Simulation summary

GeIn2O7Si (Cm) was studied in WC, where its cell volume equals 274.4 Å³ and its number of atoms in the cell equals 22.

Within DFT-r2SCAN, defect chalcopyrite zinc gallium telluride is found to have a cell volume V of 431.8 Å³ and a number of formula units Z of 2.

Within PET-OMat-S (machine-learned potential), PtTe5 (P-1) (remark: doubtful) is found to have a conventional cell volume of 180.2 Å³ and a number of formula units Z of 1.

SbSe3Si (R-3) was studied in r2SCAN+D3(BJ), where its unit-cell volume (hexagonal axes) equals 789.3 Å³, its number of atoms in the cell equals 30 and its volume per atom equals 26.31 Å³.

SrBiCuS2Te (Cmcm) was studied in DFT-r2SCAN, where its unit cell volume equals 641.3 Å³ and its number of formula units Z equals 4.

CGaMnV (P63mc) was studied in r2SCAN+rVV10 (remark: doubtful), where its volume of the conventional unit cell equals 93.24 Å³ and its number of atoms in the cell equals 8.

Within DFT-r2SCAN, La3Co4Ge2Si2 (I4/mmm) is found to have a volume of the unit cell (Z = 2) of 416.9 Å³.

Within r2SCAN+rVV10, potassium hexabromostannate (P4/mnc) is found to have a unit cell volume of 571.7 Å³ and a number of atoms in the cell of 18.

Within rVV10, Se12Ta7 (C2/m) is found to have a cell volume V of 830.6 Å³ and a number of atoms in the cell of 38.

Within SevenNet-0 (machine-learned potential), BiIn3Ni8 (P-6m2) is found to have a unit-cell volume (12 atoms) of 173.5 Å³.

Within DFT-r2SCAN, B2OsW3 (Fmm2) is found to have a cell volume of 287.3 Å³ and a number of atoms in the cell of 24.

In2PAs (P-4m2) was studied in PET-OMAD-S (machine-learned potential), where its cell volume equals 214.3 Å³ and its number of atoms in the cell equals 8.

AsNi3S (Pmc21) was studied in DFT-r2SCAN, where its unit cell volume equals 137.7 Å³ and its number of formula units Z equals 2.

Within DFT-r2SCAN, Os2PtZr3 (P-3m1) is found to have a unit cell volume (Z = 1) of 107.4 Å³.

silicon monoselenide (Cmc21) was studied in HSE06+D3, where its cell volume equals 185.4 Å³, its number of formula units Z equals 4 and its volume per atom equals 23.17 Å³.

wurtzite cadmium selenide was studied in r2SCAN+D4, where its conventional cell volume equals 114.1 Å³, its number of atoms in the cell equals 4 and its volume per atom equals 28.53 Å³.

Ti3In (Pm-3n) was studied in DFT (LDA), where its unit-cell volume (8 atoms) equals 133.7 Å³.

Within DFT-r2SCAN, Rb2Zn2HfS5 (Cmcm) is found to have a unit cell volume (Z = 4) of 994.4 Å³.

BaO6SeSn (P312) was studied in PBEsol+D3(BJ), where its volume of the conventional unit cell (9 atoms) equals 134.0 Å³.

CdHg3STe3 (Pmm2) was studied in DFT-PBEsol, where its unit cell volume equals 255.7 Å³, its number of formula units Z equals 1 and its volume per atom equals 31.96 Å³.

GeN4SnZn2 (Pmn21) was studied in DFT-r2SCAN, where its unit cell volume (16 atoms) equals 197.3 Å³.

La2Sn3 (P4/mbm) was studied in DFT-r2SCAN, where its cell volume V equals 308.1 Å³ and its number of atoms in the cell equals 10.

FeSi-type chromium monosilicide was studied in LAK, where its cell volume V equals 101.8 Å³ and its number of atoms in the cell equals 8.

Sr3AlO (Pm-3m) was studied in MACE-MPA-0 (machine-learned potential), where its unit-cell volume (5 atoms) equals 138.4 Å³ and its volume per atom equals 27.67 Å³.

Within PET-MAD-S 1.6+D3(BJ) (machine-learned potential), C14H4F6N4 (P-1) is found to have a volume of the unit cell of 305.6 Å³ and a number of formula units Z of 1.

Within DFT-r2SCAN, GeTa8 (R-3) is found to have a unit-cell volume (hexagonal axes, 27 atoms) of 479.2 Å³.

Within rev-vdW-DF2, matlockite-type BaClF is found to have a unit cell volume of 138.2 Å³, a number of atoms in the cell of 6 and a volume per atom of 23.04 Å³.

Ta2WCu (P4/mmm) was studied in EAM (force field) (remark: doubtful: it relaxed to a cell whose proportions differ from the given one's by over 8%), where its cell volume V (Z = 1) equals 63.53 Å³ and its volume per atom equals 15.88 Å³.

Within SevenNet-l3i5 (machine-learned potential), MnCoNi6 (P4/mmm) is found to have a cell volume of 88.53 Å³ and a number of formula units Z of 1.

MnCoGa2 (P-3m1) was studied in DFT-r2SCAN, where its unit cell volume equals 112.9 Å³, its number of formula units Z equals 2 and its volume per atom equals 14.11 Å³.

SeSn4Te3 (P4/mmm) was studied in DFT-PBE, where its unit cell volume equals 255.9 Å³ and its number of formula units Z equals 1.

Cs3N4O4Sc6 (P21/m) was studied in r2SCAN+rVV10, where its conventional cell volume (34 atoms) equals 860.2 Å³ and its volume per atom equals 25.30 Å³.